Simulation summary

Task: estimate the DFT-PBEsol result for Mg₂AgGaSeS₃ (Cm).
Answer: volume of the unit cell (Z = 2) 360.4 Å³

Q: What does r2SCAN+U+rVV10 give for VMoO₂ (Pc)?
A: The volume of the unit cell is 99.76 Å³ and the number of formula units Z is 2.

Q: What does DFT-PBEsol give for AuGa₅ (I4/mcm)?
A: The volume of the unit cell (Z = 4) is 431.3 Å³.

Task: estimate the DFT-PBEsol result for K₂CuPCl₆ (Fm3̄m).
Answer: volume of the unit cell 910.6 Å³ and number of formula units Z 4